First-principles data

## ZrRh4In3 (space group I4/mmm)
r2SCAN results
shear modulus of elasticity: 70.9 GPa
Young's modulus: 187 GPa
Poisson ratio (ν): 0.32
ρ: 10.5 g/cm3
bulk modulus under hydrostatic loading: 175 GPa
universal anisotropic index: 0.71

## MnHfTe4 (space group P2/m)
r2SCAN+rVV10 results
electronic density of states at the Fermi level N(EF): 0.44 per eV per atom

## monolayer α-In2Se3 (tetrahedral In down) on Ru(10-11)
r2SCAN+rVV10 results
remark: the sheet didn't stay whole
work of separation without relaxation: 3.507 J m-2
sheet-to-surface distance: 1.917 Å
contact work function: 5.119 eV
vacuum-level shift ΔE_vac upon sheet adsorption: 0.233 eV

## ZnGa2Se3S (space group Cm)
PBEsol results
bulk modulus K: 46 GPa